Computed values

Crystal & Space group & Case & Functional & Remark & Result \\
\hline
Nb13Ru3 & Amm2 & - & r2SCAN & - & interband contribution to ε2 at 3 eV 19; interband contribution to ε2 at 5 eV 16 \\
tetragonal MgGeP2(101)/tetragonal CuInSe2(110) & - & - & r2SCAN+rVV10 & - & work per unit area to separate the interface into two free surfaces 0.809 J/m²; shortest film–substrate distance 2.16 Å; interface dipole -0.591 eV \\
Ca2AgZn2 & C2/c & - & r2SCAN & - & L* 89; CIELAB a* -1; b* 4; chroma C* 4 \\
AuSiP & R3m & - & HSE06 & - & computed smallest valence-to-conduction band separation at the same k-point 1.64 eV; computed band-gap energy (incl. SOC) 1.34 eV \\
Ba3Pt4In2Ga2 & P-3m1 & - & r2SCAN & - & EFG tensor eigenvalue Vzz for In 5.22 ×10²¹ V/m²; asymmetry parameter of the electric field gradient at In 0.00; unsigned quadrupole coupling constant (QCC) of In 97.4 MHz; highest NQR transition frequency for In 16.2 MHz; EFG tensor eigenvalue Vzz for Ga 13.1 ×10²¹ V/m²; asymmetry parameter of the electric field gradient at Ga 0.00 \\
Sc2InAl3N6 & P-3m1 & +1.6% biaxial strain in the (0001) plane & PBEsol & - & lowest Γ-point phonon frequency excluding acoustic modes (imaginary reported as negative) 92.45 1/cm; Tr(κL)/3 at 300 K 9.196 W m-1 K-1; in-plane (⊥ c) lattice thermal conductivity at 300 K 9.757 W m-1 K-1; phonon thermal conductivity along the c-axis at 300 K 8.072 W m-1 K-1; isotopically pure lattice thermal conductivity κ_pure at 300 K, averaged over x, y and z 9.200 W m-1 K-1 \\
YIr2GeP & I4mm & - & LAK & doubtful: it includes the strain energy of another functional's geometry & formation energy from the elements -0.89 eV/atom \\
LaMgAuZn & F-43m & - & r2SCAN & - & avg. Bader vol. (La) 22.0 Å3; avg. Bader vol. (Mg) 8.0 Å3; avg. Bader vol. (Au) 34.1 Å3; avg. Bader vol. (Zn) 25.9 Å3 \\
Al2Se3 & Cc & - & diffusion Monte Carlo on cohesion (with LDA's fixed nodes, against r2SCAN) & - & DMC correction to E_coh 0.06 eV/atom \\
Zr5FeSb3 & P63/mcm & - & r2SCAN & metallic, and in good metals electrons carry most of the heat & bulk modulus divided by modulus of rigidity 1.74; P-wave velocity VP 5.21 km/s; transverse sound velocity 2.97 km/s; average sound velocity 3.30 km/s; ΘD 357 K; minimum lattice thermal conductivity 0.82 W m-1 K-1 \\
cubic CoSi(100)/orthorhombic BaSiO3(001) & - & - & r2SCAN+rVV10 & this method failed a lab check: work of separation & work per unit area to separate the interface into two free surfaces 0.83 J/m² \\
beta-Si3N4 & P63/m & - & r2SCAN & - & fixed-lattice el-ph contribution to dE_g/dT at 300 K -0.29 meV/K; fixed-lattice el-ph contribution to ΔEg(ZPR) -401 meV; vibrational correction to the static bandgap at 300 K without lattice expansion -439 meV \\
TaC in contact with BAs(001) & - & - & r2SCAN with HSE06 band edges & this method failed a lab check: a barrier's change between two contacts on one III–V crystal; this method failed a lab check: a barrier's change between two nitrides or other such compounds on Si or Ge & n-type Schottky barrier 1.20 eV; p-type Schottky barrier 0.56 eV \\
tetragonal Ca4Bi2O(001)/orthorhombic GeAsSe(001) & - & - & r2SCAN+rVV10 & - & work per unit area to separate the interface into two free surfaces 0.45 J/m²; shortest film–substrate distance 3.09 Å; interface dipole -0.13 eV \\
La2ZnTi3O10 & I-4m2 & - & r2SCAN & - & single-crystal elastic constant C11 338 GPa; single-crystal elastic constant C12 97.4 GPa; single-crystal elastic constant C13 115 GPa; single-crystal elastic constant C33 147 GPa; single-crystal elastic constant C44 65.8 GPa; single-crystal elastic constant C66 100 GPa \\
Cs2Mg3MoF12 & C2/m & - & r2SCAN+U shifted to the HSE06 gap & - & computed optical absorption onset relative to Eg 1.67 eV; direct absorption edge (α = 10 μm⁻¹) 6.23 eV; direct-transition absorption coefficient α(589 nm) 0.00 per μm; ideal solar conversion efficiency of a 0.5 micron thick PV cell without phonon-assisted absorption 0.2 % \\